Simulation summary

Ta5NbRu6 [No. 71] | r²SCAN | unscreened plasma energy of free electrons: 3.77 eV | least unscreened plasma energy over polarisations: 3.30 eV | lowest plasmon: 15.32 eV | sunlight absorbed by an opaque piece: 42 % | daylight through a 10 nm film: 14 % | width of hyperbolic range: 0.00 eV
La2Pt5Ga3 [No. 72] | r²SCAN | unscreened plasma energy of free electrons: 2.76 eV | least unscreened plasma energy over polarisations: 2.55 eV | lowest plasmon: 12.98 eV | plasmonic quality −ε1/ε2 at 633 nm: 0.31 | sunlight absorbed by an opaque piece: 41 % | daylight through a 10 nm film: 35 %
InTe2 [No. 63] | r2SCAN+rVV10 | unscreened plasma energy of free electrons: 3.30 eV | least unscreened plasma energy over polarisations: 1.46 eV | lowest plasmon: 14.78 eV | sunlight absorbed by an opaque piece: 51 % | daylight through a 10 nm film: 21 % | width of hyperbolic range: 0.26 eV
La3Pd4Ga7 [No. 12] | r²SCAN | unscreened plasma energy of free electrons: 2.99 eV | least unscreened plasma energy over polarisations: 2.38 eV | lowest plasmon: 13.17 eV | plasmonic quality −ε1/ε2 at 633 nm: 0.45 | sunlight absorbed by an opaque piece: 36 % | daylight through a 10 nm film: 23 %
Zr3AgO [Pm-3m] | r²SCAN | unscreened plasma energy of free electrons: 3.69 eV | lowest plasmon: 15.36 eV | sunlight absorbed by an opaque piece: 42 % | daylight through a 10 nm film: 23 % | mean interband ε2 from 800 to 2500 nm: 34
MgPd4Zn [C2/m] | r²SCAN | unscreened plasma energy of free electrons: 6.46 eV | least unscreened plasma energy over polarisations: 6.09 eV | plasmonic quality −ε1/ε2 at 633 nm: 0.51 | sunlight absorbed by an opaque piece: 35 % | daylight through a 10 nm film: 33 % | width of hyperbolic range: 0.00 eV
La4SiPTe2 [No. 10] | r2SCAN+rVV10 | unscreened plasma energy of free electrons: 3.03 eV | least unscreened plasma energy over polarisations: 2.77 eV | lowest plasmon: 0.85 eV | width of clear window above plasmon: 0.00 eV | sunlight absorbed by an opaque piece: 67 % | daylight through a 10 nm film: 53 %
Ti2Cu4Zn3 [No. 164] | r²SCAN | unscreened plasma energy of free electrons: 3.35 eV | least unscreened plasma energy over polarisations: 3.28 eV | lowest plasmon: 14.29 eV | sunlight absorbed by an opaque piece: 47 % | daylight through a 10 nm film: 34 % | width of hyperbolic range: 0.00 eV
Au3SnSb2 [No. 139] | r²SCAN | unscreened plasma energy of free electrons: 7.89 eV | least unscreened plasma energy over polarisations: 3.81 eV | lowest plasmon: 9.87 eV | plasmonic quality −ε1/ε2 at 633 nm: 1.3 | sunlight absorbed by an opaque piece: 17 % | daylight through a 10 nm film: 15 %
ThPt3Si [No. 107] | r²SCAN | unscreened plasma energy of free electrons: 3.56 eV | least unscreened plasma energy over polarisations: 3.47 eV | lowest plasmon: 14.99 eV | sunlight absorbed by an opaque piece: 45 % | daylight through a 10 nm film: 30 % | width of hyperbolic range: 0.00 eV
CaCrCuAs2 [No. 119] | r²SCAN | unscreened plasma energy of free electrons: 2.99 eV | least unscreened plasma energy over polarisations: 2.85 eV | lowest plasmon: 15.71 eV | sunlight absorbed by an opaque piece: 60 % | daylight through a 10 nm film: 41 % | width of hyperbolic range: 0.00 eV
ordered Pt3In0.75Al0.25 [No. 123] | r²SCAN | unscreened plasma energy of free electrons: 4.37 eV | least unscreened plasma energy over polarisations: 3.90 eV | lowest plasmon: 22.81 eV | sunlight absorbed by an opaque piece: 39 % | daylight through a 10 nm film: 11 % | width of hyperbolic range: 0.00 eV